Within DFT-PBE, AsIn2P (P213, no. 198) is found to have a unit-cell volume of 409.0 Å³ and a number of formula units Z of 4.

Within DFT-PBEsol, CoMo4Rh (F-43m, no. 216) is found to have a unit-cell volume of 362.2 Å³ and a number of formula units Z of 4.

Within DFT-PBEsol, S2Te2Y3 (C2/m, no. 12) is found to have a volume of the conventional unit cell of 374.0 Å³, a number of formula units Z of 2 and a volume per atom of 26.72 Å³.

In3ZnZr2 (Cmmm, no. 65) was studied in DFT-r2SCAN, where its unit cell volume equals 250.6 Å³ and its number of formula units Z equals 2.

HfSe8Ti3 (C2/m, no. 12) was studied in MACE-MPA-0 (machine-learned potential), where its volume of the conventional unit cell equals 549.2 Å³ and its number of formula units Z equals 2.

CrVAl (I4mm) was studied in MACE-MPA-0 (machine-learned potential), where its unit cell volume equals 80.77 Å³ and its number of formula units Z equals 2.

Within DFT-HSE06, CdCuKS2 (Cmme, no. 67) is found to have a volume of the unit cell (20 atoms) of 506.6 Å³ and a volume per atom of 25.33 Å³.

CsPbCl2I (Pmmm) was studied in DFT-PBE, where its unit cell volume equals 425.8 Å³ and its number of formula units Z equals 2.